DFT results

[SevenNet-0 (machine-learned potential)] rhombohedral KNbO3 (R3m): cell volume (hexagonal axes) = 204.9 Å³, number of formula units Z = 3, volume per atom = 13.66 Å³
[r2SCAN+rVV10] cubic Cs3SbSe3 (P213): unit cell volume = 1172 Å³, number of atoms in the cell = 28, volume per atom = 41.85 Å³
[HSEsol] hexagonal CdRbSb (P-6m2): cell volume V (Z = 1) = 109.8 Å³
[DFT (PBE)] Fe3CuN (Pm-3m): cell volume (Z = 1) = 54.20 Å³
[MACE-MPA-0 (machine-learned potential)] hexagonal Co2Li9Ba (P6/mmm): conventional cell volume (12 atoms) = 232.3 Å³
[HISS] hexagonal Al5Mo (P-62m): conventional cell volume (Z = 1) = 91.13 Å³
[DFT (PBEsol)] orthorhombic RuSi (Pnma): volume of the unit cell (8 atoms) = 106.2 Å³
[DFT (PBEsol)] tetragonal TiZrSe4 (I-4m2): volume of the conventional unit cell = 281.7 Å³, number of formula units Z = 2, volume per atom = 23.47 Å³
[DFT (PBEsol)] cubic Co2Si3Ge (Pn-3m): volume of the conventional unit cell = 155.3 Å³, number of formula units Z = 2
[PET-MAD-S 1.6 (machine-learned potential)] tetragonal InLiCs2Br6 (I4/mmm): cell volume = 649.1 Å³, number of formula units Z = 2
[r2SCAN+rVV10] RbErBeCl6 (P3): unit cell volume = 264.5 Å³, number of formula units Z = 1, volume per atom = 29.39 Å³
[r2SCAN meta-GGA] cubic ZnCuRhSc (F-43m): unit cell volume = 235.7 Å³, number of formula units Z = 4
[r2SCAN+rVV10] monoclinic BiTaLu2O8 (C2): conventional cell volume = 291.1 Å³, number of formula units Z = 2
[PET-OMat-S (machine-learned potential)] InF3 (R-3c): unit-cell volume (hexagonal axes) = 388.4 Å³, number of formula units Z = 6
[MACE-MPA-0 (machine-learned potential)] HfCo6Zn5 (Cmmm): conventional cell volume = 301.5 Å³, number of formula units Z = 2
[SevenNet-l3i5 (machine-learned potential)] tetragonal Ti2PbCaO6 (P4/mmm): cell volume = 121.1 Å³, number of formula units Z = 1, volume per atom = 12.11 Å³